Computed values

Calculations on CuRhBa4 in P2/m with r²SCAN+rVV10 yield a bulk modulus of 12 GPa. Calculations on AgInZrSe3 in P21/m with r²SCAN+rVV10 yield a bulk modulus of 38 GPa. Calculations on TiScAs in I4/mmm with r²SCAN yield a bulk modulus of 112 GPa. With r²SCAN, we obtain for FeInSn in Fddd a bulk modulus of 75 GPa.